First-principles data

Formula & Theory & Bulk modulus K at the HSE06 level [GPa] & Elastic shear modulus μ at the HSE06 level [GPa] & Elastic modulus E at the HSE06 level [GPa] \\
\hline
perovskite neodymium scandate & HSE06 hybrid DFT & 174 & 90 & 229 \\